DFT results

Compound  Symmetry  Case  Functional  Mean-field T_N from exchange constants fitted to magnetic orderings in HSE06 [K]  Weiss temperature θ from exchange constants fitted to HSE06 spin-configuration energies [K]  Magnon bandwidth W from a fit to HSE06 energies of magnetic configurations [meV]  Spin-wave velocity vsw from exchange constants fitted to magnetic orders in HSE06 [km/s]
CaTcO3  No. 62  transition: Néel  HSE06 fit to orders  748  -911  129  42.8